First-principles data

formula	symmetry	method	density of states at the Fermi energy [per eV per atom]
orthorhombic La-Pd-Ga compound La₃Pd₃Ga₈	Immm	DFT (r2SCAN)	0.42
tetragonal lanthanum platinum oxide LaPt₂O₄	I4₁/a	DFT (r2SCAN)	0.52
Sc2MgHfN	P4/mmm	DFT (r2SCAN)	0.40
CrNi12Sb3	P4/mmm	DFT (r2SCAN)	0.70
orthorhombic scandium molybdenum germanide Sc₂Mo₃Ge₄	Pnma	DFT (r2SCAN)	0.34
Pd12In3Sb	P4/mmm	DFT (r2SCAN)	0.60
monoclinic Ca-Ir-Zn-In compound CaIrZnIn	C2/m	DFT (r2SCAN)	0.51
monoclinic Mg-In compound Mg₅In₆	C2/m	DFT (r2SCAN)	0.40
SrNiSnAs	Cmcm	DFT (r2SCAN)	0.51
Ni3Zn2P	R-3m	DFT (r2SCAN)	0.55
LaCoRhGe2	I-4m2	DFT (r2SCAN)	0.57
triclinic yttrium americium titanium oxide YAm₃Ti₄O₁₂	P1	r²SCAN+U	0.065
Ba3Mg2Bi2Sb2	C2/m	r²SCAN+rVV10	0.094
rhombohedral Ti-Mn-Fe compound Ti₂Mn₃Fe	R3̄m	DFT (r2SCAN)	0.46
monoclinic Sr-Ni-In compound Sr₂Ni₂In	C2/c	DFT (r2SCAN)	0.52
Ba2Pt4AuGe3	P-4m2	DFT (r2SCAN)	0.48